Calculated properties

When free carriers (electrons) in vacancy-ordered double perovskite Cs<sub>2</sub>TeBr<sub>6</sub> (Fm-3m, No. 225) is calculated with r2SCAN with spin–orbit coupling, the thermoelectric power (TEP) at 900 K with doping of 1e+18 per cubic centimetre is -656 μV K⁻¹, the thermoelectric power (TEP) at 900 K with doping of 1e+19 per cubic centimetre is -458 μV K⁻¹, the thermoelectric power (TEP) at 900 K with doping of 1e+20 per cubic centimetre is -262 μV K⁻¹ and the thermoelectric power (TEP) at 900 K with doping of 1e+21 per cubic centimetre is -83 μV K⁻¹.